First-principles data

formula; space group; system; functional; result
Co4Fe; No. 166; fixed IrCo4 cell; PBEsol+DMFT; "maximum dynamically screened moment of a d shell in the paramagnetic state 2.121 Bohr magnetons; maximum equal-time d-shell moment 2.558 Bohr magnetons"
CaCoSb2; -; (101)-oriented film, slab thickness of about 8 Å, indexed in the ordered cell, Sb atoms nearest the surface replaced with P; PBEsol+DMFT; "maximum dynamically screened moment of a d shell in the paramagnetic state 0.387 Bohr magnetons; maximum equal-time d-shell moment 1.422 Bohr magnetons; quasiparticle mass enhancement 1.514"
fluorite-type chromium dioxide; -; -; PBEsol+DMFT; "maximum dynamically screened moment of a d shell in the paramagnetic state 2.067 Bohr magnetons; maximum equal-time d-shell moment 2.392 Bohr magnetons"
FeLiO3; No. 148; -; PBEsol+DMFT; "maximum dynamically screened moment of a d shell in the paramagnetic state 2.773 Bohr magnetons; maximum equal-time d-shell moment 3.050 Bohr magnetons"
Se4Ti5; No. 87; point defect Li(Ti) (12-fold site), 1 of 15 replaced; PBEsol+DMFT; "maximum dynamically screened moment of a d shell in the paramagnetic state 0.246 Bohr magnetons; maximum equal-time d-shell moment 1.658 Bohr magnetons"
Nb6Pd7; R-3m; -; PBEsol+DMFT; "maximum dynamically screened moment of a d shell in the paramagnetic state 0.416 Bohr magnetons; maximum equal-time d-shell moment 1.865 Bohr magnetons; quasiparticle mass enhancement 1.192"
Sc2TiZn6 (10-10); No. 191; film thickness 12.8 Å; PBEsol+DMFT; "maximum dynamically screened moment of a d shell in the paramagnetic state 0.688 Bohr magnetons; maximum equal-time d-shell moment 1.875 Bohr magnetons; quasiparticle mass enhancement 1.247"
N3ScTi2; No. 164; -; PBEsol+DMFT; "maximum dynamically screened moment of a d shell in the paramagnetic state 0.061 Bohr magnetons; maximum equal-time d-shell moment 1.407 Bohr magnetons; quasiparticle mass enhancement 1.156"
CoO7P2Zn; No. 1; -; PBEsol+DMFT; "maximum dynamically screened moment of a d shell in the paramagnetic state 2.894 Bohr magnetons; maximum equal-time d-shell moment 2.913 Bohr magnetons"
RhMnSe4; C2/m; -; PBEsol+DMFT; "maximum dynamically screened moment of a d shell in the paramagnetic state 3.099 Bohr magnetons; maximum equal-time d-shell moment 3.348 Bohr magnetons"
Ni3Pt; No. 166; -; PBEsol+DMFT; "maximum dynamically screened moment of a d shell in the paramagnetic state 0.408 Bohr magnetons; maximum equal-time d-shell moment 1.060 Bohr magnetons; quasiparticle mass enhancement 2.397"
OSi3Ti4; No. 65; -; PBEsol+DMFT; "maximum dynamically screened moment of a d shell in the paramagnetic state 0.186 Bohr magnetons; maximum equal-time d-shell moment 1.595 Bohr magnetons; quasiparticle mass enhancement 1.219"
AgFe2SbTe4; Aem2; +1.2% biaxial strain in the (001) plane; PBEsol+DMFT; "maximum dynamically screened moment of a d shell in the paramagnetic state 2.577 Bohr magnetons; maximum equal-time d-shell moment 2.742 Bohr magnetons"
Ca2FeO3; No. 164; -; PBEsol+DMFT; "maximum dynamically screened moment of a d shell in the paramagnetic state 3.879 Bohr magnetons; maximum equal-time d-shell moment 3.897 Bohr magnetons"
In2Ni12TaV; No. 139; -; PBEsol+DMFT; "maximum dynamically screened moment of a d shell in the paramagnetic state 0.193 Bohr magnetons; maximum equal-time d-shell moment 1.885 Bohr magnetons; quasiparticle mass enhancement 1.337"
GeNiRh2; No. 225; neutral point defect Ge(Rh), supercell size: 32 atoms; PBEsol+DMFT; "maximum dynamically screened moment of a d shell in the paramagnetic state 0.469 Bohr magnetons; maximum equal-time d-shell moment 1.193 Bohr magnetons"
InNbO4 (indium niobate); No. 13; point defect Pd(In), 1 of 4 replaced; PBEsol+DMFT; "maximum dynamically screened moment of a d shell in the paramagnetic state 0.732 Bohr magnetons; maximum equal-time d-shell moment 1.183 Bohr magnetons"
Br2CoF2K2; No. 12; biaxially strained by -1% in the (001) plane; PBEsol+DMFT; "maximum dynamically screened moment of a d shell in the paramagnetic state 2.949 Bohr magnetons; maximum equal-time d-shell moment 2.962 Bohr magnetons"
Pd6NiBi; P4/mmm; +2% uniaxial strain along [001]; PBEsol+DMFT; "maximum dynamically screened moment of a d shell in the paramagnetic state 0.807 Bohr magnetons; maximum equal-time d-shell moment 1.053 Bohr magnetons"
Ba2CuO7Si2; No. 113; point defect Bi(Si), 1 of 8 replaced; PBEsol+DMFT; "maximum dynamically screened moment of a d shell in the paramagnetic state 0.969 Bohr magnetons; maximum equal-time d-shell moment 0.990 Bohr magnetons"
CoFe6Pt; No. 139; point defect Ga(Pt), 1 of 4 replaced; PBEsol+DMFT; "maximum dynamically screened moment of a d shell in the paramagnetic state 2.218 Bohr magnetons; maximum equal-time d-shell moment 2.564 Bohr magnetons"
P2PdSi; No. 46; fixed NiSiP2 cell; PBEsol+DMFT; "maximum dynamically screened moment of a d shell in the paramagnetic state 0.035 Bohr magnetons; maximum equal-time d-shell moment 0.822 Bohr magnetons; quasiparticle mass enhancement 1.021"
infinite-layer CuO2Sr; -; uniaxially strained by -0.75% along [001]; PBEsol+DMFT; "maximum dynamically screened moment of a d shell in the paramagnetic state 0.166 Bohr magnetons; maximum equal-time d-shell moment 0.751 Bohr magnetons; quasiparticle mass enhancement 1.611"
TaTi8; No. 139; -; PBEsol+DMFT; "maximum dynamically screened moment of a d shell in the paramagnetic state 0.233 Bohr magnetons; maximum equal-time d-shell moment 1.684 Bohr magnetons; quasiparticle mass enhancement 1.225"